Calculated properties

We ran r²SCAN on Ca5Ge2As6 (Pbam) and found that its first-order pressure coefficient of the electronic gap is 23.5 meV/GPa, its calculated hydrostatic deformation potential of the gap (dE_g/dlnV) is -1.17 eV, its calculated rate of change of the minimum vertical gap with the natural logarithm of volume is -1.15 eV and its hydrostatic bulk modulus is 49.8 GPa.
When Sr3ZrSi2O9 (P2_1/c) is calculated with r²SCAN + spin-orbit coupling, the Eg (r2SCAN+SOC) is 5.15 eV.
We ran r²SCAN on ScZrRuAl (P4mm) (remark: metallic, and in good metals electrons carry most of the heat) and found that its B/G is 1.91, its vl is 5.90 km s⁻¹, its transverse sound velocity is 3.28 km s⁻¹, its mean sound velocity vm is 3.65 km s⁻¹, its θD is 415 K and its glass limit of κ_lat is 1.0 W/(m K).
We ran r²SCAN+rVV10 on BaSrAs2 (Cm) and found that its bulk elastic modulus is 40 GPa.
When the (10-10) facet of ScSe (scandium monoselenide) (P6_3/mmc) is calculated with r²SCAN, the WF is 3.59 eV.
When GdPt2In (P6_3/mmc) is calculated with r²SCAN, the Im ε_inter at ħω = 3 eV is 11 and the Im ε_inter at ħω = 5 eV is 8.8.
We ran r²SCAN+rVV10 on Cd2SbCl (I-42d) and found that its conduction-band density-of-states effective mass is 0.11 m₀, its effective DOS Nc (T = 300 K) is 9.6e+17 per cm³, its ΔE to next CB is 2.09 eV, its valence-band hole effective mass is 1.5 m₀, its hole DOS mass mdh is 4.8 m₀ and its VB effective density of states at room temperature is 2.6e+20 per cm³.
We ran HSE06 + spin-orbit coupling on p-type carriers in SeO2 (selenium dioxide) (P4_2/mbc) and found that its Seebeck coefficient at room temperature and a carrier concentration of 1e+18 cm⁻³ is 618 μV/K, its Seebeck coefficient at room temperature and a carrier concentration of 1e+19 cm⁻³ is 420 μV/K, its Seebeck coefficient at room temperature and a carrier concentration of 1e+20 cm⁻³ is 229 μV/K and its Seebeck coefficient at room temperature and a carrier concentration of 1e+21 cm⁻³ is 81 μV/K.
We ran r²SCAN+rVV10 on Au2Se (P4/nmm) and found that its N(EF) with SOC is 0.008 per eV per atom.
We ran r²SCAN on CaYbH2Cl2 (P4mm) and found that its maximum phonon frequency is 1122 cm-1, its frequency of the highest longitudinal optical (LO) mode at the Γ point is 1119 cm-1, its first moment of the normalized phonon density of states is 420 cm-1, its Debye temperature from the mean lattice vibrational frequency is 806 K, its largest frequency gap in the phonon band structure is 561 cm-1 and its zero-point energy is 78.1 meV/atom.
We ran r²SCAN + spin-orbit coupling on Ba3Te2Se (P-3m1) and found that its Seebeck coefficient at zero doping and 900 K with 1/τ(E) ∝ DOS(E) is -484 μV/K.
We ran r²SCAN+U on Yb2NpO6 (P4_2/mnm) and found that its first-neighbor distance r(Np–O) is 2.07 Å and its first-neighbor distance r(Yb–O) is 2.22 Å.
When Al3As2Sb (Imm2) (+1.5% biaxial strain in the (010) plane) is calculated with r²SCAN (remark: without LO-TO splitting), the highest optical phonon frequency at Γ is 347 cm-1.
We ran r²SCAN on PdCdAs (F-43m) and found that its shear modulus G is 9 GPa and its elastic modulus (E) is 26 GPa.
When AgBiSF2 (Cmcm) is calculated with HSE06, the electronic contribution to the dielectric constant is 4.60, the refraction index is 2.15, the birefringence Δn is 0.187, the below-gap reflectance is 0.133 and the electronic polarizability is 12.8 Å³ per formula unit.
We ran EAM (force field) on CsCl-type nickel monoaluminide (under uniaxial strain of -2% in the [110] direction) (remark: without LO-TO splitting) and found that its highest optical phonon frequency at Γ is 333 cm-1.
We ran r²SCAN on NpBeP (P63/mmc) and found that its Im ε_inter at ħω = 0.5 eV is 53, its Im ε_inter at ħω = 0.75 eV is 33, its Im ε_inter at ħω = 1 eV is 30, its Im ε_inter at ħω = 1.25 eV is 28, its Im ε_inter at ħω = 1.5 eV is 22 and its Im ε_inter at ħω = 2 eV is 18.
When Si/Si1−xGex (x = 0.28125) grown on Si(110) is calculated with HSE06 + spin-orbit coupling, the barrier height for electrons going from Si to Si0.71875Ge0.28125 is 0.061 eV, the barrier height for holes going from Si to Si0.71875Ge0.28125 is -0.308 eV, the calculated Eg(Si) is 1.123 eV and the calculated Eg(Si0.71875Ge0.28125) is 0.876 eV.
When Ba2Pt6ZnP (R-3m) is calculated with r²SCAN, the average interband ε₂ between 800 and 2500 nm is 29.
We ran HSE06 on Y2OSeF2 (R-3m) and found that its heat of formation is -3.58 eV per atom.
When ZrMo2N (P4/nmm) (using the ZrNb2N cell parameters) is calculated with PBEsol (remark: without LO-TO splitting), the highest optical phonon frequency at Γ is 480 cm-1.
When the (1 0 0) facet of Mn3Fe (P4/mmm) is calculated with r²SCAN, the surface energy σ is 2.12 J m⁻².
When Sb substituting for S (site 7 of 10) in HfZr3NbS10 (P3m1) (1 in 30) is calculated with rev-vdW-DF2, the mean density of states in a window of roughly ±0.4 eV centred on EF is 0.285 states/eV per atom.
We ran r²SCAN with HSE06 band edges on Li_Zn in BaZn3Sn4O12 (Im-3) and found that its number of unpaired electrons in the +1 charge state is 0.00, its number of unpaired electrons in the 0 charge state is 1 and its number of unpaired electrons in the -1 charge state is 0.00.
We ran r²SCAN on Cd3BeTe4 (I-42m) and found that its magnetic moment per atom is 0.00 μB per atom.
We ran r²SCAN+rVV10 on C26H26Cd2N4O10 (P-1) and found that its shear modulus G is 7.0 GPa, its elastic modulus (E) is 18.4 GPa, its Poisson's ratio ν is 0.32, its ρ_calc is 1.99 g/cm^3, its hydrostatic bulk modulus is 13.9 GPa and its universal anisotropy index A^U is 5.1.
We ran r²SCAN on Hf4Co7Si6 (Im-3m) and found that its C11 is 337 GPa, its C12 is 132 GPa and its C44 is 155 GPa.
When Mn4ZnGaC2 (P-6m2) is calculated with r²SCAN (remark: metallic, and in good metals electrons carry most of the heat), the B/G is 1.46, the vl is 6.44 km s⁻¹, the transverse sound velocity is 3.86 km s⁻¹, the mean sound velocity vm is 4.27 km s⁻¹, the θD is 564 K and the glass limit of κ_lat is 1.6 W/(m K).
We ran r²SCAN with HSE06 band edges on N on S's site in Cu2AlBS4 (I-4) (in the growth that favours it most) and found that its E_form at the VBM (q = -1) is 3.83 eV.
We ran r²SCAN on CuMnGaS4 (P4_122) and found that its ⟨V_Bader⟩(Cu) is 13.6 Å³, its ⟨V_Bader⟩(Mn) is 9.2 Å³, its ⟨V_Bader⟩(Ga) is 10.2 Å³ and its ⟨V_Bader⟩(S) is 22.1 Å³.
When C16H26Cl4N2O8Pt (P-1) is calculated with r²SCAN+rVV10, the electron occupation of the 2p subshell per nitrogen atom is 2.9, the occupied N 2p band centre relative to the VBM is -7.68 eV, the electron occupation of the 1s subshell per hydrogen atom is 0.6, the occupied H 1s band centre relative to the VBM is -6.35 eV, the electron occupation of the 5d subshell per platinum atom is 8.6 and the occupied Pt 5d band centre relative to the VBM is -1.64 eV.
When Th2NAsO (P3m1) (+1.5% (0001) biaxial strain, out-of-plane dimension fixed) is calculated with PBEsol (remark: doubtful), the low-frequency dielectric constant is 27.4.